DFT results

DFT (r2SCAN) run on Zn6InGa12 in R-3m finished: reflectance at 450 nm = 87 %, reflectance at 550 nm = 87 %, reflectance at 633 nm = 88 %, reflectance at 650 nm = 88 %
DFT (r2SCAN) run on ordered CaPt2Ge0.5Si1.5 in P-4m2 finished: reflectance at 450 nm = 47 %, reflectance at 550 nm = 62 %, reflectance at 633 nm = 69 %, reflectance at 650 nm = 69 %